First-principles data

MoNi6Al (space group P4/mmm)
functional: HISS
electronic DOS in a window of about ±0.2 eV centered on the Fermi energy: 0.481 states/eV per atom

orthorhombic SrReO2N (space group Pmma, No. 51)
functional: r2SCAN
resistivity × MFP, worst axis: 107 ×10⁻¹⁶ Ω m²

NbMn4Al (space group F-43m)
functional: PBEsol
cell volume per atom: 12.3 Å3/atom

orthorhombic BaUSi2O8 (space group Cmcm, No. 63), mobile electrons
functional: HSE06 with spin–orbit coupling
remark: The electrons are so heavy that they may hop rather than move in bands, which the calculation assumes
thermopower at 300 K for a doping level of 1e+18 cm⁻³: -798 μV K⁻¹
thermopower at 300 K for a doping level of 1e+19 cm⁻³: -600 μV K⁻¹
thermopower at 300 K for a doping level of 1e+20 cm⁻³: -401 μV K⁻¹
thermopower at 300 K for a doping level of 1e+21 cm⁻³: -196 μV K⁻¹

orthorhombic Nb5B6 (space group Cmmm, No. 65)
functional: r2SCAN
rms Fermi velocity √⟨v_F²⟩: 0.63 ×10⁶ m/s
electron–phonon coupling-weighted log-average phonon energy ħω_log: 36 meV
ħω̄_2: 46 meV
λ⟨ω²⟩: 690 meV²
phonon energy at which the cumulative electron-phonon coupling λ(ω) reaches half its total: 30 meV
highest phonon energy ħω_max: 93 meV

tetragonal Y4ZrSb5 (space group I4/m, No. 87)
functional: r2SCAN+rVV10
stiffness coefficient c11: 160 GPa
stiffness coefficient c12: 37.9 GPa
stiffness coefficient c13: 19.5 GPa
stiffness coefficient c33: 177 GPa
stiffness coefficient c44: 28.6 GPa
stiffness coefficient c66: 47.0 GPa

trigonal BaPtUO6 (space group P-31c, No. 163)
functional: r2SCAN
energy above the convex hull: 76 meV atom⁻¹
cohesive energy per atom: 5.79 eV per atom
mass density: 7.44 g/cm³
formation energy E_f calculated with spin–orbit coupling (SOC): -2.468 eV per atom

TlAg2TcBr8 (space group P-1)
functional: r2SCAN+rVV10
Tc–Br nearest-neighbor distance: 2.50 angstrom
Ag–Br nearest-neighbor distance: 2.61 angstrom
Tl–Br nearest-neighbor distance: 2.89 angstrom

tetragonal Ni4Al3Si (space group P4/mmm, No. 123)
functional: r2SCAN
average Bader volume of Ni: 15.9 Å^3
average Bader volume of Al: 5.8 Å^3
average Bader volume of Si: 11.2 Å^3

YbRuRhGe2 (space group I-4m2)
functional: r2SCAN
principal component of the electric field gradient at the germanium site: 5.77 ×10²¹ V/m²
η of the EFG at Ge: 0.75
absolute value of the nuclear quadrupole coupling constant of germanium: 27.3 MHz
maximum germanium nuclear quadrupole resonance (NQR) frequency: 4.34 MHz

orthorhombic BiAsS3 (space group Pnma, No. 62)
functional: r2SCAN+rVV10
energy separation between the two highest valence bands: 0.05 eV

triclinic CuAg3Hg2Si2S8 (space group P1, No. 1)
functional: PBEsol
hole eff. mass (directional harmonic avg.): 0.496 m₀